Within r2SCAN + SOC, holes in monoclinic Ag3Ga(PO4)2 in C2/m, monoclinic is found to have a S (600 K, doping 1e+18 cm⁻³) of 792 uV/K, a S (600 K, doping 1e+19 cm⁻³) of 594 uV/K, a S (600 K, doping 1e+20 cm⁻³) of 395 uV/K and a S (600 K, doping 1e+21 cm⁻³) of 194 uV/K. As measured, FeCo (Pm-3m) has a saturation moment per atom of 2.5 μB (0 K). Within LDA (VWN), rhombohedral FeCo in R-3m, rhombohedral is found to have a magnetic moment of 1.58 μ_B/atom.